| formula | symmetry | theory | absolute value of the spin moment μS at the Eu site (SOC included) [μ_B] | absolute value of the spin moment μS at the S site (SOC included) [μ_B] | total spin magnetic moment with spin-orbit coupling [μB per formula unit] |
|---|---|---|---|---|---|
| radium europium silver sulfide (RaEuAgS₃) | #12 | r²SCAN+rVV10 | 6.37 | 0.13 | 5.98 |